skippenite (Bi2TeSe2), inner-shell 4f electrons of Bi atoms, reference: bismuth, in space group 166 by r2SCAN => binding energy from the valence band top 157.49 eV, binding energy shift 0.49 eV, initial state part of the shift 0.27 eV, screening part of the shift 0.22 eV
GdMgCuAs2 (P3m1) by r2SCAN => electron density of states mass 1.2 m_e, effective density of conduction states at 300 K 3.5e+19 per cm³, distance to the next conduction band of its spin 0.01 eV, hole mass 0.38 m_e, hole density of states mass 0.67 m_e, effective density of valence states at 300 K 1.4e+19 per cm³